Calculated properties

| formula | symmetry | functional | result |
|---|---|---|---|
| Ba3Lu2O5Se | P4/mmm | DFT (PBEsol) | unit-cell volume 209.6 Å³; number of formula units Z 1 |
| h-HoMnO3 | - | PBE+D3 | cell volume 366.3 Å³; number of formula units Z 6 |
| AcAsS | Pnma | r2SCAN meta-GGA | unit-cell volume (Z = 8) 640.1 Å³ |
| ScIrRuB2 | I-4m2 | MACE-MPA-0 (machine-learned potential) | cell volume (Z = 2) 122.2 Å³ |
| Ca2(NO3)(OH)3 | P-62m | r2SCAN meta-GGA | volume of the conventional unit cell (12 atoms) 115.7 Å³ |
| sodium copper vanadium oxide NaCuV2O6 | Immm | r2SCAN meta-GGA | volume of the conventional unit cell 382.0 Å³; number of formula units Z 4 |
| AuTaO3 | C2/m | r²SCAN+rVV10 | unit cell volume 580.0 Å³; number of formula units Z 8 |
| titanium tantalum niobium nitride TiTa3Nb2N6 | R32 | HSE03 | unit cell volume (hexagonal axes, 36 atoms) 371.0 Å³ |
| ZnMoO4 | I-4 | r²SCAN+U | unit-cell volume (12 atoms) 299.9 Å³ |
| rhombohedral SbI3 | R-3 | r²SCAN+rVV10 | cell volume (hexagonal axes, 24 atoms) 995.5 Å³; volume per atom 41.48 Å³ |
| Y2Se3 | R-3c | HSE06 hybrid DFT | unit cell volume (hexagonal axes, Z = 6) 863.7 Å³ |
| In6S2OSe6 | Imm2 | r2SCAN meta-GGA | cell volume (30 atoms) 854.3 Å³ |
| CdZn4O5 | R3m | DFT (PBE) | conventional cell volume (hexagonal axes) 396.9 Å³; number of formula units Z 3 |
| intermetallic MgFePt2 | P4/mmm | r2SCAN meta-GGA | unit cell volume 59.28 Å³; number of atoms in the cell 4; volume per atom 14.82 Å³ |
| wurtzite MgO | P63mc | r2SCAN meta-GGA | volume of the unit cell (4 atoms) 46.94 Å³; volume per atom 11.73 Å³ |
| Ra2Nb2O7 | Cmc21 | r2SCAN meta-GGA | unit cell volume (Z = 4) 705.3 Å³ |
| Cd3ZnSSe3 | P3m1 | r2SCAN meta-GGA | unit cell volume 211.9 Å³; number of formula units Z 1; volume per atom 26.49 Å³ |
| CuInSiTe3Se | P1 | PET-OMAD-S (machine-learned potential) | volume of the conventional unit cell 195.2 Å³; number of formula units Z 1 |
| NaNi2Al2Ge2SbO12 | P-1 | r²SCAN+U | unit cell volume (20 atoms) 241.4 Å³; volume per atom 12.07 Å³ |
| SiN | P-3m1 | r2SCAN meta-GGA | volume of the unit cell (Z = 2) 50.40 Å³; volume per atom 12.60 Å³ |
| fluorite-type MnF2 | - | r²SCAN+U+rVV10 | unit cell volume (12 atoms) 137.0 Å³ |
| Eu2O2I | I4/mmm | r2SCAN meta-GGA | volume of the conventional unit cell 227.5 Å³; number of formula units Z 2 |
| MgNiSc2 | P4/mmm | PET-OMAD-S (machine-learned potential) | unit cell volume (Z = 1) 72.75 Å³ |
| lead magnesium sulfide PbMgS2 | R-3m | PET-OMat-S (machine-learned potential) | volume of the unit cell (hexagonal axes, Z = 3) 267.7 Å³ |